Ca2Si5N8 (space group Cc) / r²SCAN+rVV10 / total magnetic moment 0.00 μB per formula unit
PmMg2 (space group Fd-3m) / r²SCAN (remark: 4f moments left out) / total magnetic moment 0.00 μB per formula unit
Co14Ni intermetallic (space group P42/mnm, #136) / r²SCAN / total magnetic moment 26.76 μB per formula unit
CoO2H (cobalt oxyhydroxide) (space group Pnnm, #58) / r²SCAN / total magnetic moment 0.00 μB per formula unit
ZrVGe (space group P4/nmm) / r²SCAN / total magnetic moment 0.00 μB per formula unit
sodium calcium carbide (NaCaC8) (space group Cmmm, #65) / r²SCAN+rVV10 / total magnetic moment 0.00 μB per formula unit
Cu6In intermetallic (space group Imma, #74) / r²SCAN / total magnetic moment 0.00 μB per formula unit
DyInCu3Au intermetallic (space group R3m, #160) / HSE (remark: another spin order may be lower) / total magnetic moment 5.02 μB per formula unit
KMo3Te3 (space group P63/m) / r²SCAN / total magnetic moment 0.00 μB per formula unit
PrAg2Al3 (space group P6/mmm) / GGA-PBEsol (remark: 4f moments left out) / total magnetic moment 0.00 μB per formula unit
Gd2O2IBr (space group P4mm) / r²SCAN+rVV10 / total magnetic moment 0.00 μB per formula unit
potassium magnesium aluminum telluride (KMg2AlTe4) (space group P3121, #152) / HSEsol / total magnetic moment 0.00 μB per formula unit